DFT results

Task: estimate the r2SCAN with HSE06 band edges result for O on N's site in rock-salt YN (Fm-3m) (in the growth that favours it most) (remark: further charges may be stable; Its formation energy is below zero at every Fermi level, so either the crystal takes up this defect in bulk, or a competing phase that would limit it isn't listed).
Answer: defect formation energy at the valence band maximum (q = +1) -1.83 eV

Task: estimate the r2SCAN+rVV10 result for C12H12Cu2N2O10 (P-1).
Answer: electron m* at 3° relative to the c axis 46 m₀

Task: estimate the r2SCAN result for ordered InAs₀.₂₅P₀.₂₅Sb₀.₅ (I4̄) (under uniaxial strain of +2% in the [001] direction, other dimensions fixed).
Answer: lowest optical-branch frequency at the BZ center (negative for an imaginary mode) 49.85 cm^-1

Q: What does r2SCAN give for Ag₈Se (I4/mmm)?
A: The avg. Bader charge (Ag) is 0.07 e and the avg. Bader charge (Se) is -0.57 e.

Task: estimate the r2SCAN result for Al₂La₃Si₂ (Immm).
Answer: cell volume per atom 25.8 Å3/atom

Q: What does HSE06 give for MnZnPr₂O₆ (C2/m) (remark: 4f levels left out)?
A: The computed smallest direct band-gap energy Eg,dir is 3.63 eV.

Task: estimate the HSE06, on the structure from r2SCAN, of the electrons alone, at long wavelengths result for SrGd2O4 (Pnma).
Answer: HSE06 birefringence 0.054 and index of refraction calculated with HSE06 1.964

Task: estimate the r2SCAN+rVV10 result for K₄P₃ (Cmcm).
Answer: B0 21 GPa